DFT results

At the MACE-MPA-0 (machine-learned potential) level, tetragonal Nb-W-Mo compound Nb3WMo4 [No. 123] shows an enthalpy of formation of -0.11 eV atom⁻¹.
At the r2SCAN+rVV10 level, rhombohedral TlAgCa2Cl6 (thallium silver calcium chloride) [No. 146] shows an enthalpy of formation of -2.03 eV atom⁻¹.
According to r2SCAN, rhombohedral Pr-Mn-Co compound Pr2Mn2Co15 [No. 166] has an enthalpy of formation of -0.04 eV atom⁻¹.
At the r2SCAN+rVV10 level, orthorhombic Sr-Rh-Bi compound SrRhBi [No. 62] shows an enthalpy of formation of -0.61 eV atom⁻¹.
At the r2SCAN+rVV10 level, tetragonal SrLa2GaN (strontium lanthanum gallium nitride) [No. 123] shows an enthalpy of formation of -0.86 eV atom⁻¹.
In the lab, MgGeO3 (phase not stated) shows a formation enthalpy of -1208.3 kJ/mol (298 K). At the LDA level, monoclinic MgGeO3 (magnesium metagermanate) [No. 11] (remark: doubtful: it includes the strain energy of another functional's geometry) shows an enthalpy of formation of -2.38 eV atom⁻¹.
At the r2SCAN level, Y3NiGe3 [C2/m] shows an enthalpy of formation of -0.91 eV atom⁻¹.
When CaSiO3 (P-1) is measured, the formation enthalpy is -1630 kJ/mol (wollastonite, 298 K). According to r2SCAN, breyite (calcium metasilicate) has an enthalpy of formation of -3.26 eV atom⁻¹.
In experiments on La3Ni (Pnma), the formation enthalpy is -52.1 kJ/mol, or -0.135 eV/atom. At the revPBE level, orthorhombic La-Ni compound La3Ni [No. 62] shows an enthalpy of formation of -0.19 eV atom⁻¹.
At the r2SCAN+rVV10 level, trigonal CuMgCrTe3 (copper magnesium chromium telluride) [No. 162] shows an enthalpy of formation of -0.47 eV atom⁻¹.
At the LDA level, monoclinic Au2Y2S3O [No. 6] (remark: doubtful: it includes the strain energy of another functional's geometry) shows an enthalpy of formation of -1.58 eV atom⁻¹.
At the r2SCAN level, hexagonal Ca2FeCuAs2 (calcium iron copper arsenide) [No. 187] shows an enthalpy of formation of -0.74 eV atom⁻¹.
At the HSE06 level, trigonal ScGe2InSe5 [No. 156] (remark: doubtful: it includes the strain energy of another functional's geometry) shows an enthalpy of formation of -0.73 eV atom⁻¹.
At the r2SCAN level, tetragonal YBa2Ag3O6 (yttrium barium silver oxide) [No. 123] shows an enthalpy of formation of -1.83 eV atom⁻¹.
At the r2SCAN level, monoclinic In2WO5 (indium tungsten oxide) [No. 14] shows an enthalpy of formation of -1.92 eV atom⁻¹.
At the r2SCAN+U level, tetragonal CsTl2Cu2F7 (cesium thallium copper fluoride) [No. 139] shows an enthalpy of formation of -2.08 eV atom⁻¹.
At the r2SCAN+rVV10 level, Li3Cr2UTe6 [C2/m] shows an enthalpy of formation of -0.84 eV atom⁻¹.
At the PET-OMat-S (machine-learned potential) level, tetragonal Y2TaNbSi2 (yttrium tantalum niobium silicide) [No. 115] shows an enthalpy of formation of -0.63 eV atom⁻¹.
At the r2SCAN level, tetragonal CuFe3Cr8S16 (copper iron chromium sulfide) [No. 115] shows an enthalpy of formation of -0.94 eV atom⁻¹.
At the r2SCAN level, monoclinic Ba3In2P4O16 [No. 14] shows an enthalpy of formation of -2.74 eV atom⁻¹.
At the r2SCAN level, cubic Co-Al compound Co3Al [No. 225] shows an enthalpy of formation of -0.23 eV atom⁻¹.
At the PBEsol level, orthorhombic La3Rh4Ge4 (lanthanum rhodium germanide) [No. 71] shows an enthalpy of formation of -0.93 eV atom⁻¹.
Experimentally, TiO (phase not stated) has a formation enthalpy of -543 kJ/mol (298 K). According to r2SCAN+U, TiO [P-6m2] has an enthalpy of formation of -2.52 eV atom⁻¹.
At the r2SCAN level, cubic Ti3PtAl2C (titanium platinum aluminum carbide) [No. 227] shows an enthalpy of formation of -0.95 eV atom⁻¹.